Computed values

| Crystal | Symmetry | System | Theory | Result |
|---|---|---|---|---|
| Hf2TiWAl3 intermetallic | P6mm, hexagonal | - | r²SCAN, quasi-harmonic to first order, at constant pressure, with the electrons' part, if any | heat capacity at constant pressure at 300 K by r2SCAN 161.7 J/(mol K) |
| Ta2MoFe intermetallic | Fm-3m, cubic | - | r2SCAN | energy above hull 56 meV/atom; cohesive energy 6.64 eV/atom; states at Fermi level 0.38 per eV per atom; unenhanced Sommerfeld coefficient 3.56 mJ/(mol K²); density 13.81 g/cm³; formation energy with spin-orbit coupling -0.099 eV/atom |
| lithium strontium tantalum oxide Li6Sr3Ta2O11 | Pmma, orthorhombic | - | r2SCAN | isochoric heat capacity (50 K) 57 J/(mol K); isochoric heat capacity (100 K) 165 J/(mol K); isochoric heat capacity (200 K) 334 J/(mol K); isochoric heat capacity (298 K) 422 J/(mol K); isochoric heat capacity (600 K) 510 J/(mol K); isochoric heat capacity (1000 K) 535 J/(mol K) |
| Gd2Ni2In | Cmmm | - | r2SCAN | energy above hull 0.0 meV/atom; cohesive energy 4.43 eV/atom; states at Fermi level 0.60 per eV per atom; unenhanced Sommerfeld coefficient 7.05 mJ/(mol K²); density 8.77 g/cm³ |
| Ni7Sn | Fm-3m | at 4.5 GPa | PBEsol+DMFT | electronic heat capacity coefficient γ 74.312 mJ/(mol K²) |
| SrMg6Al2 | P4/mmm | - | r2SCAN | energy above hull 21 meV/atom; cohesive energy 2.22 eV/atom; states at Fermi level 0.35 per eV per atom; unenhanced Sommerfeld coefficient 7.38 mJ/(mol K²); density 2.18 g/cm³ |
| MgCo2Al intermetallic | P4/mmm, tetragonal | - | r2SCAN | energy above hull 168 meV/atom; cohesive energy 3.79 eV/atom; states at Fermi level 0.45 per eV per atom; unenhanced Sommerfeld coefficient 4.28 mJ/(mol K²); density 5.41 g/cm³ |
| yttrium manganese nickel silicide YMnNiSi2 | I-4m2, tetragonal | - | r2SCAN | energy above hull 13 meV/atom; cohesive energy 5.01 eV/atom; states at Fermi level 0.42 per eV per atom; unenhanced Sommerfeld coefficient 4.90 mJ/(mol K²); density 5.43 g/cm³ |
| Y2MgPd5Zn2 intermetallic | P4/mbm, tetragonal | - | r2SCAN | energy above hull 75 meV/atom; cohesive energy 4.06 eV/atom; states at Fermi level 0.44 per eV per atom; unenhanced Sommerfeld coefficient 10.3 mJ/(mol K²); density 8.18 g/cm³ |
| TmLiSiO4 | Pnma, orthorhombic | - | r2SCAN | vibrational entropy (50 K) 8.4 J/(mol K); vibrational entropy (100 K) 31.5 J/(mol K); vibrational entropy (200 K) 81.9 J/(mol K); vibrational entropy (298 K) 126.0 J/(mol K); vibrational entropy (600 K) 225.4 J/(mol K); vibrational entropy (1000 K) 308.7 J/(mol K) |
| vanadium selenide VSe | P-6m2, hexagonal | constrained to the TiSe lattice | PBEsol+DMFT | electronic heat capacity coefficient γ 14.908 mJ/(mol K²) |
| Sc2Ni6B | Fm-3m | - | r2SCAN | energy above hull 0.0 meV/atom; cohesive energy 5.17 eV/atom; states at Fermi level 0.53 per eV per atom; unenhanced Sommerfeld coefficient 11.25 mJ/(mol K²); density 7.10 g/cm³ |